DFT results

We ran DFT (r2SCAN) on AuPdSbSn (P3m1, trigonal) and found that its cell volume is 87.10 Å³ and its number of atoms in the cell is 4.